| Formula | Space group | Method | Result |
|---|---|---|---|
| tetragonal bismuth oxybromide | - | PBE+D3(BJ) | unit cell volume (Z = 2) 125.7 Å³ |
| B1 lanthanum monosulfide | - | PET-OMat (a learned potential that was trained on PBE), at its own relaxed structure and not DFT's | unit cell volume (8 atoms) 203.1 Å³ |
| tetragonal SnTi$_5$Sb$_2$ | I4/mcm, no. 140 | DFT-r2SCAN | unit cell volume 597.1 Å³; number of atoms in the cell 32 |
| tetragonal AgK | P4/mmm, no. 123 | r²SCAN+D4 | unit cell volume 64.92 Å³; number of atoms in the cell 2; volume per atom 32.46 Å³ |